Calculated properties

crystal & space group & theory & strain at the best simple match to GaAs(001) that keeps its symmetry [%] \\
\hline
Fe$_4$Co$_3$B$_2$ & P4/mmm & r2SCAN & 2.1 \\